{"formula": "CuMgZnF6", "sg": "P42nm", "xc": "r2SCAN+U", "distance to the convex hull [meV atom⁻¹]": 15, "ρ [g/cm^3]": 4.42}
{"formula": "sulphohalite (Na6(SO4)2ClF)", "case": "300 K", "xc": "r²SCAN", "100 × F_cubic/F_harmonic at classical thermal displacements": 15}
{"formula": "BaCa2Si3O9", "sg": "P-1", "case": "Co on Ca's site, site 2i at 0.27 0.22 0.49", "xc": "HSE", "donor level (+1/0) above E_v [eV]": 1.19, "donor level (+1/0) below E_c [eV]": 5.32, "acceptor level (0/−1) above E_v [eV]": 5.12, "acceptor level (0/−1) below E_c [eV]": 1.40}
{"formula": "monoclinic Mn2As2O7", "sg": "#12", "case": "(110)-oriented surface, t_film = 5.2 Å", "xc": "MACE-MPA-0 (machine-learned potential)", "remark": "not the ground state", "surface energy γ [J/m^2]": 0.5}
{"formula": "rhombohedral Ba2Rh3Sn", "sg": "#166", "xc": "r²SCAN", "perceptual lightness L*": 77, "color coordinate a*": 2, "b* (CIELAB color)": 8, "metric chroma C*_ab": 8}
{"formula": "tetragonal ZrSiO4", "sg": "#141", "case": "La–N complex (La_Zr–N_O)", "xc": "HSE", "total magnetic moment in charge state +1 [μ_B]": 1, "total magnetic moment in charge state -1 [μ_B]": 1, "total magnetic moment in charge state -2 [μ_B]": 0}
{"formula": "rhombohedral CaCoF6", "sg": "#148", "xc": "r2SCAN+U+rVV10", "ρ [g/cm^3]": 3.52, "decomposition energy ΔE_d (compound minus competing phases) [meV atom⁻¹]": -38}
{"formula": "Fe3Sn/a-HfO2 interface", "xc": "r2SCAN with HSE06 band edges", "remark": "a learned potential made the glass; doubtful", "Φ_Bp [eV]": 3.45}